Simulation summary

ZnH$_{12}$TeO$_{9}$ (R3), P = 3 GPa / TPSS (remark: doubtful) / harmonic average of the effective mass of holes over crystal directions: 3.462 mₑ
Ba$_{4}$AsTe$_{2}$I (I4/mmm), same cell size and shape as Ba$_{4}$SbTe$_{2}$I / DFT-PBEsol / harmonic average of the effective mass of holes over crystal directions: 0.472 mₑ / G$_{H}$: 15.53 GPa / isotropic Young's modulus in the Voigt–Reuss–Hill (VRH) scheme: 38.65 GPa / C$_{11}$: 63.06 GPa / C$_{12}$: 7.18 GPa
Bi$_{4}$Ta$_{2}$O$_{11}$ (P$\bar{1}$) / DFT-PBEsol / harmonic average of the effective mass of holes over crystal directions: 2.654 mₑ
alpha-sodium cobalt oxide / GLLB-SC / harmonic average of the effective mass of holes over crystal directions: 3.838 mₑ
LaYCu$_{2}$O$_{4}$ (P$\bar{3}$m1) / DFT (LDA) (remark: doubtful) / harmonic average of the effective mass of holes over crystal directions: 2.303 mₑ
KSbSeTe (R3m) / LAK (remark: doubtful) / harmonic average of the effective mass of holes over crystal directions: 1.217 mₑ
In2Ga2Te3S3 (Cm) / DFT-r2SCAN / harmonic average of the effective mass of holes over crystal directions: 0.449 mₑ / median optical transition energy: 4.617 eV
Cs$_{3}$RbAuI$_{2}$Cl (Pm) / DFT-PBEsol (remark: doubtful) / harmonic average of the effective mass of holes over crystal directions: 1.193 mₑ
Sb$_{2}$SSeI$_{2}$ (Pm), 2D sheet, 1 monolayer / PBEsol+D3(BJ) / harmonic average of the effective mass of holes over crystal directions: 0.967 mₑ
NaIrSSe (R3m) / DFT-PBEsol / harmonic average of the effective mass of holes over crystal directions: 0.852 mₑ
Mg$_{4}$OTe$_{3}$ (R3m) / N12 / harmonic average of the effective mass of holes over crystal directions: 0.382 mₑ
ZrSnSi2O8 (I-4), -1.5% biaxial strain in the (001) plane / DFT-PBEsol (remark: doubtful) / harmonic average of the effective mass of holes over crystal directions: 1.544 mₑ